Computed values

VASP (LDA) gives a layer of silicon 20 nm thick, doped with 4×10²⁰ cm⁻³ phosphorus on a substrate with 1×10¹⁸ cm⁻³ boron and annealed at 1155 °C for 0.0015 s a drive-in of 2.49 nm, a sheet resistance of 257 Ω/sq, a slope at the junction of 0.432 nm/decade and an active dopant at the surface of 30.9 10¹⁹ cm⁻³.